Computed values

orthorhombic Ni2Pt in No. 63 by DFT-r2SCAN => ρλ along the worst axis 8.31 ×10⁻¹⁶ Ω m², transport spin polarization 33 %
tetragonal Mn2Pd9As in No. 123 by DFT-r2SCAN => ρλ along the worst axis 15.4 ×10⁻¹⁶ Ω m², transport spin polarization 13 %
CoPt2Al4 in R-3m by DFT-r2SCAN => ρλ along the worst axis 43.2 ×10⁻¹⁶ Ω m²
hexagonal Nb4ZnC2As in No. 187 by DFT-r2SCAN => ρλ along the worst axis 21.7 ×10⁻¹⁶ Ω m²
tetragonal RbFeOsP2 in No. 119 by DFT-r2SCAN => ρλ along the worst axis 365 ×10⁻¹⁶ Ω m²
orthorhombic Y2CuSn4 in No. 38 by DFT-r2SCAN => ρλ along the worst axis 52.0 ×10⁻¹⁶ Ω m²
orthorhombic NiPd in No. 63 by DFT-r2SCAN => ρλ along the worst axis 11.2 ×10⁻¹⁶ Ω m², transport spin polarization 46 %
orthorhombic CuInCrS4 in No. 74 by DFT-r2SCAN => ρλ along the worst axis 43.4 ×10⁻¹⁶ Ω m², transport spin polarization 91 %
tetragonal Sc4PS3 in No. 139 by DFT-r2SCAN => ρλ along the worst axis 31.3 ×10⁻¹⁶ Ω m²
monoclinic FeAuO in No. 8 by DFT-r2SCAN => ρλ along the worst axis 409 ×10⁻¹⁶ Ω m², transport spin polarization 70 %
tetragonal La12ZnSn3 in No. 123 by DFT-r2SCAN => ρλ along the worst axis 19.8 ×10⁻¹⁶ Ω m², transport spin polarization -1 %
monoclinic KCr5Te8 in No. 12 by r2SCAN+rVV10 => ρλ along the worst axis 220 ×10⁻¹⁶ Ω m², transport spin polarization 99 %
Ce4AmO9 in Imm2 by r2SCAN+U => ρλ along the worst axis 520 ×10⁻¹⁶ Ω m², transport spin polarization 100 %
orthorhombic Fe2Pd6Cu in No. 69 by DFT-r2SCAN => ρλ along the worst axis 12.6 ×10⁻¹⁶ Ω m², transport spin polarization 63 %
MnNiPd3 in Cmcm by DFT-r2SCAN => ρλ along the worst axis 35.8 ×10⁻¹⁶ Ω m²
Sc2ZrAl5 in I4/mmm by DFT-r2SCAN => ρλ along the worst axis 31.7 ×10⁻¹⁶ Ω m², transport spin polarization -8 %
tetragonal FeRu4ZnGa2 in No. 123 by DFT-r2SCAN => ρλ along the worst axis 11.6 ×10⁻¹⁶ Ω m²
Y2ZnAl3 in P63/mmc by DFT-r2SCAN => ρλ along the worst axis 18.6 ×10⁻¹⁶ Ω m²
tetragonal La2GeS in No. 141 by r2SCAN+rVV10 => ρλ along the worst axis 99.6 ×10⁻¹⁶ Ω m²
orthorhombic Ti3Nb3B4 in No. 38 by DFT-r2SCAN => ρλ along the worst axis 13.1 ×10⁻¹⁶ Ω m², transport spin polarization 9 %
orthorhombic NiAg3Al6 in No. 58 by DFT-r2SCAN => ρλ along the worst axis 24.1 ×10⁻¹⁶ Ω m²
orthorhombic Mg8PdCu2 in No. 71 by DFT-r2SCAN => ρλ along the worst axis 14.2 ×10⁻¹⁶ Ω m²
orthorhombic La2Ag4Zn3 in No. 69 by DFT-r2SCAN => ρλ along the worst axis 18.9 ×10⁻¹⁶ Ω m²
monoclinic Ni8SiB2 in No. 12 by DFT-r2SCAN => ρλ along the worst axis 13.5 ×10⁻¹⁶ Ω m²